Calculated properties

## AgSc2In in Pmmm
HSE12s results
unit cell volume: 86.04 Å³
number of formula units Z: 1

## Y2S2Te in Immm
r2SCAN meta-GGA results
cell volume: 302.7 Å³
number of atoms in the cell: 10

## Ga4Sb3As in P-43m
MACE-MPA-0 (machine-learned potential) results
cell volume: 226.3 Å³
number of formula units Z: 1

## CuZn2O3 in Imm2
GGA-PBE results
volume of the conventional unit cell (Z = 2): 146.9 Å³

## BiInSTe2 in Cm
SevenNet-l3i5+D3(BJ) (machine-learned potential) results
unit cell volume: 284.5 Å³
number of atoms in the cell: 10
volume per atom: 28.45 Å³

## GaAs2O6 in P63
r2SCAN meta-GGA results
cell volume V: 461.2 Å³
number of atoms in the cell: 36
volume per atom: 12.81 Å³

## ZnSc2Al2O7 in Pm
r2SCAN meta-GGA results
cell volume V: 254.9 Å³
number of atoms in the cell: 24

## MnP-type PtGe in Pnma
GGA-PBEsol results
unit cell volume (Z = 4): 129.4 Å³

## Ga3SbAs2 in I-4m2
r2SCANh results
conventional cell volume (Z = 2): 294.3 Å³
volume per atom: 24.53 Å³

## RuPt8 in I4/mmm
r2SCAN meta-GGA results
unit-cell volume: 271.7 Å³
number of atoms in the cell: 18

## LiTlCl4 in C2/m
r2SCAN+rVV10 results
unit-cell volume (12 atoms): 285.5 Å³

## GaIn2B2P4N in Imm2
PET-MAD-S 1.6 (machine-learned potential) results
cell volume (20 atoms): 323.5 Å³

## C26H24CuN6O6 in P-1
r2SCAN+rVV10 results
unit-cell volume (63 atoms): 599.8 Å³

## W2P3 in C2/m
r2SCAN meta-GGA results
conventional cell volume (Z = 4): 311.1 Å³
volume per atom: 15.55 Å³

## LiTiIrSn in F-43m
r2SCAN+D3(BJ)-ATM results
unit cell volume (Z = 4): 244.6 Å³
volume per atom: 15.29 Å³

## Al3InN2PAs in Pmm2
HSE06 hybrid DFT results
unit cell volume (8 atoms): 131.2 Å³
volume per atom: 16.39 Å³